We ran r2SCAN on In2AlGa3As6 (space group P1) (same cell size and shape as In2AlGa3P6) and found that its static dielectric constant is 11.9.
We ran r²SCAN with the coupling to phonons on Ti6C2N (space group P42/mnm) and found that its Sommerfeld constant from r2SCAN with any spin-orbit coupling correction included is 16.24 mJ/(mol K²).
When SrAu2Al (space group Pnma) is calculated with r2SCAN, the ⟨q_Bader⟩(Sr) is 1.45 e, the ⟨q_Bader⟩(Au) is -1.61 e and the ⟨q_Bader⟩(Al) is 1.76 e.
We ran r²SCAN+U on Rb3CaMn2F9 (space group P-3m1) and found that its number of electrons in occupied 4p states per Rb atom is 6.0, its occupied Rb 4p band center relative to the valence band maximum is -9.64 eV, its number of electrons in occupied 3d states per Mn atom is 5.1, its occupied Mn 3d band center relative to the valence band maximum is -1.53 eV, its number of electrons in occupied 2p states per F atom is 5.8 and its occupied F 2p band center relative to the valence band maximum is -3.83 eV.
We ran r2SCAN on Mo2Fe3Ge (space group R-3m) and found that its intensity reflection coefficient at 450 nm is 55 %, its intensity reflection coefficient at 550 nm is 57 %, its intensity reflection coefficient at 633 nm is 58 % and its intensity reflection coefficient at 650 nm is 58 %.
When TiNbAlC (space group P-3m1) is calculated with r²SCAN, from the optical spectrum, the intraband plasma energy ħω_p is 3.25 eV.
We ran r²SCAN+rVV10 on a film of hexagonal WN(10-10) on δ-ZnCl2(010) (remark: this method failed a lab check: work of separation) and found that its ideal work of separation is 0.63 J m⁻².
We ran PET-MAD-S 1.6 (machine-learned potential) on NaAgZn2In2S6 (space group Pm) and found that its Debye temperature from elastic constants is 234.6 K.
When a-Sb29Ge26Te45 is calculated with r²SCAN with HSE06's shift (remark: a learned potential made the glass), the n at 1550 nm is 5.346.
We ran HSE06 on La2Zn3InAl4 (space group Amm2) and found that its wavenumber of the lowest-lying optical phonon at the Brillouin zone centre (negative if imaginary) is 74.66 1/cm.
When a film of cubic SrS(100) on orthorhombic Sc2Te3(001) is calculated with r²SCAN+rVV10, the ideal work of separation is 0.44 J m⁻², the minimum distance across the interface d_min is 2.56 Å and the interface dipole potential step ΔV is -1.54 eV.
We ran HSE06 on a two-dimensional crystal of Mn2SSe2 (two monolayers in the same orientation, selenium above selenium) and found that its D(E) averaged from about 0.2 eV below to about 0.2 eV above E_F is 0.209 states/eV per atom, its spin polarisation near the Fermi level is 100 % and its maximum local spin moment is 4.215 μB.
We ran r2SCAN on the (11-20) facet of Chevrel phase TmMo6Se8 (outermost layer Se, subsurface Se and Mo) and found that its specific surface energy is 0.43 J m⁻².
We ran r²SCAN+rVV10 on C6H11O5N (space group P1) and found that its electric field gradient (EFG) V_zz at nitrogen nuclei is -2.63 ×10²¹ V/m², its asymmetry parameter of the electric field gradient at N is 0.97, its unsigned quadrupole coupling constant (QCC) of N is 1.30 MHz and its highest N NQR frequency is 1.29 MHz.
When Ca4IrO6 (space group R-3c) is calculated with r2SCAN, the degree of elongation of the equilibrium particle shape is 1.53, the flatness of the crystal's equilibrium form is 1, the fraction of the Wulff shape covered by the predominant {hkl} family is 50 %, the average surface energy of the equilibrium crystal shape is 1.14 J m⁻², the formation energy E_f of 5 nm NPs is -2.479 eV/atom and the degree of sphericity of the equilibrium crystal habit is 0.93.
We ran r²SCAN+U on TlMgUCl6 (space group P-31c) and found that its electric field gradient (EFG) V_zz at chlorine nuclei is -4.58 ×10²¹ V/m², its asymmetry parameter of the electric field gradient at Cl is 0.46, its unsigned quadrupole coupling constant (QCC) of Cl is 9.06 MHz and its highest Cl NQR frequency is 4.69 MHz.
When CaTe2O5 (space group Pbcn) (at T = 300 K) is calculated with r2SCAN, the heat-carrier mean free path (median) is 7.9 nm, the median phonon group velocity (heat-carrying modes) is 1.6 km s⁻¹ and the κ-weighted median phonon relaxation time is 5.3 ps.
When CsCl2 (space group C2/m) (same cell size and shape as CsBr2) is calculated with PBEsol (remark: without LO-TO splitting), the highest-frequency Γ mode without LO–TO splitting is 358 1/cm.
When CaIrSn (space group P4/nmm) (at a pressure of 4.5 GPa) is calculated with r2SCAN, the D(E) averaged from about 0.2 eV below to about 0.2 eV above E_F is 0.437 states/eV per atom.
We ran r2SCAN on HfMoC2 (space group R3m) and found that its single-crystal elastic constant C11 is 540 GPa, its single-crystal elastic constant C12 is 155 GPa, its single-crystal elastic constant C13 is 150 GPa, its single-crystal elastic constant C33 is 673 GPa, its single-crystal elastic constant C44 is 193 GPa and its single-crystal elastic constant C14 is -19.8 GPa.
We ran r2SCAN on PbBe2(PO4)2 (space group P21/c) and found that its average volume per atom is 11.8 A^3/atom.
When ScZr2NbO (space group P4/mmm) is calculated with r2SCAN, the average volume per atom is 17.7 A^3/atom.
We ran r2SCAN on SrAu6Si (space group R-3m) and found that its D(E) averaged from about 0.2 eV below to about 0.2 eV above E_F is 0.329 states/eV per atom.
When Pb2ZnTeO6 (space group C2/m) is calculated with r²SCAN shifted to the HSE06 gap, the absorption threshold for vertical transitions at α = 1 μm⁻¹ is 3.79 eV, the calculated absorption threshold measured from the band-gap energy is 0.96 eV, the absorption threshold for vertical transitions at α = 10 μm⁻¹ is 4.84 eV, the direct contribution to the absorption coefficient at 589 nm is 0.00 per μm and the theoretical maximum power conversion efficiency of a 0.5 μm thick solar cell from direct absorption is 0.2 %.